compound & space group & theory & wavelength of the reflectance dip [nm] & minimum reflectance of the dip [%] \\
\hline
Ba₂Pd₄GeSb₃ & P4̄m2 & r2SCAN & 470 & 21 \\
ScRhCuAl & F-43m & r2SCAN & 530 & 30 \\
AuZr₄N₃ & P6₃/mmc & r2SCAN & 550 & 59 \\
paramontroseite VO₂ & - & r2SCAN+U & 620 & 9 \\
Sr₃Ga₈ & Immm & r2SCAN & 400 & 50 \\
Sc₄Rh₂Zn & R3̄m & r2SCAN & 440 & 38 \\
Y₃NiIn₅ & P6̄2m & r2SCAN & 490 & 46 \\
WPd₂Ag & P4/mmm & r2SCAN & 480 & 52 \\